Pd8AsTe2 (C2/m) was studied in r2SCAN, where its 4d orbital population per Pd atom (occupied states) equals 9.3, its EF-referenced center of mass of the occupied Pd 4d partial DOS equals -2.96 eV, its 4s orbital population per As atom (occupied states) equals 1.6, its EF-referenced center of mass of the occupied As 4s partial DOS equals -12.20 eV, its 4p orbital population per As atom (occupied states) equals 3.4 and its EF-referenced center of mass of the occupied As 4p partial DOS equals -4.89 eV. TiVCo2 (P4/mmm) was studied in r2SCAN, where its 3d orbital population per Ti atom (occupied states) equals 3.0, its EF-referenced center of mass of the occupied Ti 3d partial DOS equals -2.27 eV, its 3d orbital population per V atom (occupied states) equals 4.0, its EF-referenced center of mass of the occupied V 3d partial DOS equals -1.66 eV, its 3d orbital population per Co atom (occupied states) equals 7.8 and its EF-referenced center of mass of the occupied Co 3d partial DOS equals -2.37 eV. Within MS-B86bl, CuInTe2 (I-42d) (remark: doubtful: it includes the strain energy of another functional's geometry) is found to have a formation energy per atom of -0.3 eV per atom. Measurements on it find a formation enthalpy of -107.1 kJ/mol. Within r2SCAN, Ag4HfF10 (I4/m) is found to have an Ag local moment of 0.34 μB. a film of orthorhombic MoO3(100) on half-Heusler YPtSb(110) was studied in r2SCAN+rVV10, where its work of separation equals 1.29 J m⁻², its shortest distance across the interface equals 2.03 Å and its interface dipole equals 2.62 eV. CaTb2Al2GeTe8 (P21/m) was studied in r2SCAN+rVV10 (remark: 4f moments left out), where its net magnetization equals 0.0 μ_B/atom. Mn3AuN (P-4m2) was studied in PBEsol+SOC, where its density of states N(E) averaged over approximately EF ± 0.4 eV equals 0.905 states/eV per atom, its highest spin moment of any atom equals 2.917 μB and its largest absolute orbital contribution to an atom's magnetic moment equals 0.028 μB. Within r2SCAN+rVV10, Cu(NH3)2CO3 (P21/c) is found to have an elastic stiffness C46 of -5.7 GPa. P substituting for O (site 1 of 3) in Ba5Ta4O15 (P-3m1) (1 in 15) was studied in MACE-MPA-0 (machine-learned potential), where its ΔE_sub equals 5.8 eV. Within r2SCAN, LiTaS3 (C2/m) is found to have a dNN(Ta–S) of 2.44 Å and a dNN(Li–S) of 2.56 Å. Within PET-OMAD-S (machine-learned potential), In2GaBSb2P2 (Pmm2) is found to have a frequency of the lowest Γ-point optical mode (negative values denote imaginary frequencies) of 44.05 cm-1. K6NbAs4 (P63mc) was studied in r2SCAN+rVV10, where its formation energy per atom equals -0.6 eV per atom. K2P3 (Fmmm) was studied in r2SCAN + spin-orbit coupling (remark: The undoped crystal's own electrons and holes change the coefficient by 10 μV/K or more up to 10¹⁸ per cm³ at 900 K, and the second set's often at heavier doping and lower temperature too. Those values hang on the gap, and on giving electrons and holes the same relaxation time. r2SCAN usually makes a gap too narrow. HSE06 gives these bands a gap of 1.28 eV), where its undoped electrical conductivity over relaxation time at 600 K equals 0.00068 ×10¹⁸ per Ω m s and its undoped electrical conductivity over relaxation time at 900 K equals 0.023 ×10¹⁸ per Ω m s. C3H7MgNO7 (P212121) was studied in r2SCAN+rVV10, where its hull distance equals 219 meV atom⁻¹, its cohesive energy of the solid equals 4.53 eV per atom and its volumetric mass density equals 1.73 g/cm3. Hf4Fe3Pd (Pmmm) was studied in r2SCAN, where its saturation magnetization equals 0.17 T and its spin polarization of the density of states at the Fermi level equals 20 %. Within r2SCAN, CsAgSiTe3 (P2221) is found to have a rigidity modulus of 13 GPa and a tensile modulus of 34 GPa. Mn2OF3 (C2/m) was studied in r2SCAN+U, where its dNN(Mn–O) equals 1.86 Å and its dNN(Mn–F) equals 2.00 Å. L21 TiCo2Al was studied in SOGGA, where its frequency of the lowest Γ-point optical mode (negative values denote imaginary frequencies) equals 230.8 cm-1. Within PBEsol, SiO2 (P6222) (+1.6% uniaxial strain along [0001]) (remark: doubtful) is found to have a direction-averaged hole mass mh (harmonic mean) of 2.525 mₑ. Within r2SCAN, SrGaSn (P3m1) is found to have a real relative permittivity (n² − k²) at 633 nm of 5.0 and an imaginary dielectric function ε2(633 nm) of 21. Within r2SCAN+rVV10, a film of MAX-phase Ti2AlN(0001) on cubic CsAu(110) (remark: this method failed a lab check: work of separation) is found to have a work of separation of 1.55 J m⁻². Within PBEsol, MgCu2HfTe4 (I-42m) (biaxially strained by -2% in the (001) plane) is found to have a strain energy of 3.653 meV atom⁻¹ and a half-trace of the in-plane stress tensor (compression negative) of -1.014 GPa. W2Co2NiRh (C2) (biaxially strained by -0.8% in the (001) plane) was studied in PBEsol, where its V/N equals 12 A^3/atom. a tetragonal CuInSe2(110)/rhombohedral KErTe2(10-11) stack was studied in r2SCAN+rVV10 with HSE06 band edges (remark: 4f levels left out), where its VBO (CuInSe2 − KErTe2) equals -0.17 eV and its CBO (CuInSe2 − KErTe2) equals -1.08 eV.